First-principles data

| compound | space group | functional | volume of the conventional unit cell [Å³] | number of atoms in the cell | volume per atom [Å³] |
|---|---|---|---|---|---|
| sodium fluoride | P6$_3$/mmc, no. 194 | DFT-HSE06 | 149.9 | 12 | 12.49 |